Ti2PS2 in R-3m by r2SCAN+rVV10 => average QTAIM charge of Ti 1.69 e, average QTAIM charge of P -1.52 e, average QTAIM charge of S -0.93 e
hafnium aluminum germanide Hf₄AlGe in I422 by r2SCAN => average QTAIM charge of Hf 0.74 e, average QTAIM charge of Al -0.78 e, average QTAIM charge of Ge -2.17 e